Computed values

r²SCAN+U gives tetragonal strontium cobaltate [I4/mmm] a unit-cell volume (20 atoms) of 226.8 Å³.
SevenNet-0 (machine-learned potential) gives rhombohedral Ac2OH4 [R-3m] a unit-cell volume (hexagonal axes) of 297.1 Å³ and a number of atoms in the cell of 21.
PBEsol gives orthorhombic Al3PAsSb [C222] a unit-cell volume of 576.1 Å³ and a number of formula units Z of 4.
LDA predicts that orthorhombic dicobalt nitride [Pnnm] has a unit-cell volume of 51.81 Å³ and a number of formula units Z of 2.